compound, symmetry, method, result
cubic perovskite lead titanate, -, r²SCANh, net magnetic moment 0.0 μB/atom
BiGeSe2I, C2/m, r²SCAN+D4, barrier to sliding 13.02 meV/Å²